r2SCAN+rVV10 predicts that CuHg2AlS4 [No. 121] has a magnetic moment of 0.00 μB/formula unit.
r2SCAN gives NaLiTi2H2F12 [No. 15] a total magnetic moment per formula unit of 0.00 μB.
r2SCAN gives Fe4Co3Ir [No. 123] a magnetic moment of 18.87 μB per formula unit.
r2SCAN+U gives Li2Ni2PtO6 [No. 12] a total spin moment per formula unit of 0.00 μB.